Ti2AlSn (P4/mmm) / r²SCAN / abs(m_spin) on Ti (SOC): 0.26 μB
orthorhombic CuCrO4 (Cmcm), neutral vacant O site (Va(O)), O-rich conditions / r²SCAN / formation energy: 2.34 eV
rhombohedral Zn3BeS4 (R3m) / r²SCAN shifted to the HSE06 gap / refractive index n (λ → ∞): 2.27 / electronic part of the relative permittivity (εel): 5.14 / index of refraction at 589 nm: 2.34 / Δn (long-wavelength limit): 0.020 / double refraction for 589 nm light: 0.022 / Abbe number: 23
rhombohedral Mn2Fe3W(PO4)6 (R3) / r²SCAN+U / P–O nearest-neighbor distance: 1.50 Å / Fe–O nearest-neighbor distance: 1.91 Å / W–O nearest-neighbor distance: 1.92 Å / Mn–O nearest-neighbor distance: 2.18 Å
monoclinic Co3Fe(PO4)4(010) (Pm), terminated by 2 O over Co2P2O4, from the bulk band edges / r²SCAN+U / surface electron affinity (EA): 7.35 eV
monoclinic Sr3Ga4Sn2 (C2/m) / r²SCAN / theoretical energy band gap: 0.00 eV
orthorhombic TaVAl (Imma) / r²SCAN / abs(CQ) for V: 2.02 MHz / highest NQR transition frequency for V: 0.429 MHz / electric field gradient Vzz at Al: -2.77 ×10²¹ V/m² / Al quadrupolar asymmetry parameter ηQ: 0.91 / abs(CQ) for Al: 9.83 MHz / highest NQR transition frequency for Al: 2.64 MHz
AgCrIO6 (P-31c) / r²SCAN / Bader partial charge averaged over Ag sites: 0.99 e / Bader partial charge averaged over Cr sites: 1.98 e / Bader partial charge averaged over I sites: 3.54 e / Bader partial charge averaged over O sites: -1.08 e